Computed values

crystal & symmetry & case & theory & remark & result \\
\hline
O6 Pb1 Sn1 Ti2 & Amm2, no. 38 & - & r2SCAN meta-GGA & - & directionally averaged hole effective mass (harmonic mean) 0.621 m_e \\
Ag2 Ge1 S4 Sr1 & I222, no. 23 & - & r2SCAN meta-GGA & - & directionally averaged hole effective mass (harmonic mean) 0.437 m_e; shear modulus (VRH average) 18.32 GPa; isotropic Young's modulus in the Voigt–Reuss–Hill (VRH) scheme 48.73 GPa; Poisson's ratio (Hill) 0.330; longitudinal sound velocity v$_l$ (polycrystalline) 3.953 km s⁻¹ \\
Nb5 S12 Ta1 Zr2 & P1, no. 1 & - & r2SCAN meta-GGA & doubtful & directionally averaged hole effective mass (harmonic mean) 3.667 m_e \\
C12H6S6 & C2/c & on the lattice of C12H6Se6 & HSE06+D3(BJ) & doubtful & directionally averaged hole effective mass (harmonic mean) 4.206 m_e \\
Br1 Cs3 O4 S1 & P-43m, no. 215 & - & r2SCAN meta-GGA & doubtful & directionally averaged hole effective mass (harmonic mean) 7.712 m_e \\
I6 In2 La1 Na1 & R3, no. 146 & uniaxial strain ε = -4.5% along [0001] & SCAN & - & directionally averaged hole effective mass (harmonic mean) 1.626 m_e \\
Be1 Hg3 Te4 & P-4m2, no. 115 & - & EV93 & doubtful: the gap is so narrow that the bands may be inverted & directionally averaged hole effective mass (harmonic mean) 0.067 m_e \\
C$_{14}$H$_8$S$_2$ & P2$_1$/c, no. 14 & 4 GPa & optB88-vdW & - & directionally averaged hole effective mass (harmonic mean) 1.687 m_e \\
CsHgN3O6 & R3 & - & r2SCAN meta-GGA & doubtful & directionally averaged hole effective mass (harmonic mean) 1.355 m_e \\
Al4 In2 P1 Sb5 & Cm, no. 8 & - & PBEsol+D3 & - & directionally averaged hole effective mass (harmonic mean) 0.136 m_e \\
C$_5$H$_9$I$_4$Hg$_2$NO$_2$ & P1, no. 1 & - & DFT-LDA & doubtful & directionally averaged hole effective mass (harmonic mean) 1.908 m_e \\
Bi1 Cu1 O2 & C2/m, no. 12 & - & DFT (PBEsol) & - & directionally averaged hole effective mass (harmonic mean) 1.712 m_e; shear modulus (VRH average) 17.18 GPa; isotropic Young's modulus in the Voigt–Reuss–Hill (VRH) scheme 47.27 GPa; Poisson's ratio (Hill) 0.376; longitudinal sound velocity v$_l$ (polycrystalline) 3.389 km s⁻¹; aggregate shear-wave velocity V$_S$ 1.513 km s⁻¹ \\
Bi1 Ga1 Ge1 Se1 & P3m1, no. 156 & - & SCAN & - & directionally averaged hole effective mass (harmonic mean) 0.257 m_e \\
MgZn5S6 & C222 & - & AM05 & - & directionally averaged hole effective mass (harmonic mean) 0.412 m_e \\
As1 Bi3 Se2 Te4 & Cm, no. 8 & - & optPBE-vdW & doubtful: the gap is so narrow that the bands may be inverted & directionally averaged hole effective mass (harmonic mean) 0.331 m_e \\
HfZrTi2S8 & C2/m & sheet, 1 layer & rVV10 & - & directionally averaged hole effective mass (harmonic mean) 0.206 m_e \\
Zn6HfO8 & Fm-3m & - & HLE16 & doubtful & directionally averaged hole effective mass (harmonic mean) 1.211 m_e \\
YSc2AlN4 & C2/m & - & r2SCAN meta-GGA & - & directionally averaged hole effective mass (harmonic mean) 0.420 m_e \\
magnesium silicofluoride (MgSiF$_6$) & Fm-3m, no. 225 & - & r2SCAN+rVV10+SOC & doubtful & directionally averaged hole effective mass (harmonic mean) 2.772 m_e \\
Ge1 O4 Si1 & P-42$_1$m, no. 113 & biaxial ε$_∥$ = +0.8%, (001) plane & DFT (PBEsol) & - & directionally averaged hole effective mass (harmonic mean) 1.304 m_e; ΔE vs. the undeformed cell 1.339 meV atom⁻¹; half-trace of the in-plane stress tensor (compression negative) 3.388 GPa \\
Al4 As1 P1 Sb2 & Cm, no. 8 & - & r2SCAN meta-GGA & - & directionally averaged hole effective mass (harmonic mean) 0.252 m_e \\
C$_{20}$H$_{10}$N$_2$ & P-1, no. 2 & 6 GPa & r2SCAN+D4 & doubtful: the cell isn't fully relaxed & directionally averaged hole effective mass (harmonic mean) 2.048 m_e \\
As2 Ga5 P2 Sb1 & I-4m2, no. 119 & - & DFT (PBEsol) & - & directionally averaged hole effective mass (harmonic mean) 0.101 m_e; shear modulus (VRH average) 43.04 GPa; isotropic Young's modulus in the Voigt–Reuss–Hill (VRH) scheme 107.2 GPa; elastic constant C$_{11}$ 136.5 GPa; elastic constant C$_{12}$ 24.39 GPa \\
MgCuP & P4/nmm & - & HLE17 & - & directionally averaged hole effective mass (harmonic mean) 0.217 m_e \\